TiPN3 in Cc | r²SCAN | net spin moment 0.0 μB per atom
potassium sodium silver fluoride KNa$_2$Ag$_2$F$_5$ in R$\bar{3}$m | r²SCAN+U | net spin moment 0.0 μB per atom
Lu$_3$Mg$_2$ZnGa$_3$ intermetallic in Amm2 | r²SCAN | net spin moment 0.0 μB per atom
Li2PdSe2 in Cmc21 | r²SCAN+rVV10 | net spin moment 0.0 μB per atom
Na$_2$GeReO$_6$ in P2$_1$/c | r²SCAN | net spin moment 0.1 μB per atom
Ga$_2$GeO$_5$ in Pnnm | r²SCAN+rVV10 | net spin moment 0.0 μB per atom
lithium rhodium hydride LiRhH$_3$ in Pm$\bar{3}$m | r²SCAN | net spin moment 0.0 μB per atom
RbAuC4 in Fmmm | r²SCAN+rVV10 | net spin moment 0.0 μB per atom
orthorhombic CsPbBr$_3$ | r²SCAN+rVV10 | net spin moment 0.0 μB per atom
NiMnO(PO$_4$) in C2/c | r²SCAN+U (remark: the magnetic order is undecided) | net spin moment 0.2 μB per atom
CaFeOSe in Cmc21 | r²SCAN | net spin moment 0.0 μB per atom
ThTe$_2$BrCl in P$\bar{1}$ | r²SCAN+D4 | net spin moment 0.0 μB per atom
potassium iridium arsenide KIrAs in P4/nmm | r²SCAN | net spin moment 0.0 μB per atom
Ca$_2$MnGeO$_6$ in P2$_1$/c | r²SCAN+U | net spin moment 0.3 μB per atom
Ba2Ga3SnH3 in P3m1 | GGA-PBE | net spin moment 0.0 μB per atom
magnesium beryllium aluminum chloride MgBeAlCl$_7$ in R3 | r²SCAN+rVV10 | net spin moment 0.0 μB per atom
CsAuPo in P6$_3$/mmc | r²SCAN | net spin moment 0.0 μB per atom
Ca$_3$CCl in Pm$\bar{3}$m | r²SCAN | net spin moment 0.0 μB per atom
Hg3Ga2S2Br4 in Pnnm | r²SCAN+rVV10 | net spin moment 0.0 μB per atom
PbSiAs2 in I-42d | r²SCAN+rVV10 | net spin moment 0.0 μB per atom
KIO$_3$ in P1 | r²SCAN | net spin moment 0.0 μB per atom
bismuth gallium oxide BiGaO$_3$ in Pc | r²SCAN | net spin moment 0.0 μB per atom
MgHg$_2$ intermetallic in Pnma | r²SCAN | net spin moment 0.0 μB per atom
CsSnF5 in Cm | r²SCAN | net spin moment 0.0 μB per atom